DFT results

DFT (r2SCAN) predicts that orthorhombic PbGa2O4 in Ama2, no. 40 has a total spin moment of 0.00 μB per formula unit.